Task: estimate the r²SCAN result for Ca2MgRh4P3 (P-4m2).
Answer: interband ε2 (3 eV) 9.6 and interband ε2 (5 eV) 5.0

Task: estimate the r²SCAN result for La2Pd4GaSn3 (P-4m2, No. 115).
Answer: interband ε2 (3 eV) 6.8 and interband ε2 (5 eV) 6.8

Task: estimate the r²SCAN result for Sc3Hf (Imm2, No. 44).
Answer: interband ε2 (3 eV) 12 and interband ε2 (5 eV) 5.2

Task: estimate the r²SCAN result for Ni3PtGa4 (R3, No. 146).
Answer: interband ε2 (0.5 eV) 35, interband ε2 (0.75 eV) 49, interband ε2 (1 eV) 32, interband ε2 (1.25 eV) 30, interband ε2 (1.5 eV) 28 and interband ε2 (2 eV) 27

Q: What does r²SCAN give for AgSeS (P2/m)?
A: The interband ε2 (0.5 eV) is 14, the interband ε2 (0.75 eV) is 7.0, the interband ε2 (1 eV) is 3.3, the interband ε2 (1.25 eV) is 4.4, the interband ε2 (1.5 eV) is 5.0 and the interband ε2 (2 eV) is 3.5.

Q: What does r²SCAN give for CaAuZn3 (Cmcm)?
A: The interband ε2 (3 eV) is 4.0 and the interband ε2 (5 eV) is 5.1.

Q: What does r²SCAN give for Cr4ZnGaC2 (P-6m2, No. 187)?
A: The interband ε2 (3 eV) is 13 and the interband ε2 (5 eV) is 13.

Task: estimate the r²SCAN result for CuSc5Se4 (I4/m, No. 87).
Answer: interband ε2 (0.5 eV) 47, interband ε2 (0.75 eV) 33, interband ε2 (1 eV) 29, interband ε2 (1.25 eV) 21, interband ε2 (1.5 eV) 13 and interband ε2 (2 eV) 8.9

Q: What does r²SCAN+rVV10 give for CaAuBi (R3m, No. 160)?
A: The interband ε2 (0.5 eV) is 11, the interband ε2 (0.75 eV) is 15, the interband ε2 (1 eV) is 19, the interband ε2 (1.25 eV) is 18, the interband ε2 (1.5 eV) is 17 and the interband ε2 (2 eV) is 17.

Task: estimate the r²SCAN result for La2PdSn3 (Cm).
Answer: interband ε2 (0.5 eV) 79, interband ε2 (0.75 eV) 56, interband ε2 (1 eV) 42, interband ε2 (1.25 eV) 28, interband ε2 (1.5 eV) 26 and interband ε2 (2 eV) 21

Task: estimate the r²SCAN result for Sc6NS2 (P21/c, No. 14).
Answer: interband ε2 (0.5 eV) 46, interband ε2 (0.75 eV) 29, interband ε2 (1 eV) 24, interband ε2 (1.25 eV) 21, interband ε2 (1.5 eV) 16 and interband ε2 (2 eV) 11

Task: estimate the r²SCAN result for YPtP (P63/mmc, No. 194).
Answer: interband ε2 (3 eV) 7.0 and interband ε2 (5 eV) 8.1